Crystal	Space group	System	Functional	Calculated electronic band gap [eV]
Sc$_2$InN$_3$	P$\bar{3}$m1	under uniaxial strain of +0.5% in the [0001] direction	rSCAN	1.37